DFT results

formula	symmetry	case	functional	remark	formation energy per atom [eV atom⁻¹]
Ni2HfGa	Fm-3m	-	r²SCANh	-	-0.57
Sr$_{4}$Ni$_{2}$O$_{7}$	C2/m, monoclinic	-	DFT (r2SCAN)	-	-2.33
MgNiRh$_{2}$C	P4/mmm, tetragonal	-	DFT (r2SCAN)	-	-0.26
Mg2CoRuGe2	Ibam	-	DFT (r2SCAN)	-	-0.29
Pb3ZnSe4	Amm2	-	r²SCAN+SOC	doubtful: it includes the strain energy of another functional's geometry	-0.53
GaB$_{2}$Sb$_{3}$	P3m1, trigonal	-	hybrid DFT (HSE06)	doubtful: it includes the strain energy of another functional's geometry	0.29
Ba$_{3}$Ga$_{4}$Al$_{4}$	Immm, orthorhombic	-	DFT (r2SCAN)	-	-0.41
Ru$_{2}$IrO$_{7}$	P2$_{1}$/c, monoclinic	-	r²SCAN+rVV10	-	-1.05
K$_{2}$LiSb$_{3}$O$_{9}$	C2/c, monoclinic	-	DFT (r2SCAN)	-	-1.74
UAu$_{2}$	Cmcm, orthorhombic	-	rVV10	doubtful: it includes the strain energy of another functional's geometry	-0.14
Pt$_{4}$CuAl$_{3}$	I4/mmm, tetragonal	-	DFT (r2SCAN)	-	-0.90
K$_{2}$PaCl$_{4}$F$_{2}$	C2/m, monoclinic	-	r²SCAN+rVV10	-	-2.81
MnAlSi$_{2}$	P2$_{1}$/m, monoclinic	-	DFT (r2SCAN)	-	-0.18
Ni6CoSi7	P4/mmm	-	DFT-PBEsol	-	-0.40
Nb4Se3S5	Cm	Cm order with 58% unlike pairs	DFT (r2SCAN)	doubtful: it includes the strain energy of another functional's geometry	-1.10
Y5Rh4Pt	P4/mmm	-	DFT (r2SCAN)	-	-0.95
NbRh$_{7}$	Fm-3m, cubic	-	PET-MAD-S 1.6 (machine-learned potential)	-	-0.26
Sc3Ir2In3	P-62m	-	DFT (LDA)	-	-0.73
DyNiPtO$_{4}$	P-1, triclinic	-	r²SCAN+U	-	-1.98
NiIn$_{31}$Sn$_{16}$Se$_{16}$	P2, monoclinic	-	r²SCAN+rVV10	-	-0.26
Pt7Ni4	P-1	-	DFT (LDA)	doubtful: it includes the strain energy of another functional's geometry	0.01
LaZnSnH	P3m1, trigonal	-	hybrid DFT (HSE06)	-	-0.69
Na$_{2}$CuZrO$_{4}$	C2/m, monoclinic	-	r²SCAN+U	-	-2.31
thiogallate-type CdAl$_{2}$Se$_{4}$	-	-	SOGGA	-	-0.71
BiNbSbSe$_{6}$	P-1, triclinic	-	r²SCAN+rVV10	-	-0.44
Sr3Sn2N2	P21/m	-	r²SCAN+rVV10	-	-0.76
C$_{8}$H$_{12}$O$_{4}$S	P2$_{1}$, monoclinic	-	r²SCAN+rVV10	-	-0.37
BiSbTe$_{3}$	P2$_{1}$/m, monoclinic	-	r²SCAN+rVV10	doubtful: it includes the strain energy of another functional's geometry	-0.16
ZnSi3P2	I-4m2	-	DFT (r2SCAN)	-	-0.21
Cd2B2O5	P-1	-	DFT (r2SCAN)	-	-2.06
BaCd$_{2}$AsP	P3m1, trigonal	-	r²SCAN+rVV10	-	-0.78
MgNiPdO4	Imma	-	r²SCAN+U	-	-1.49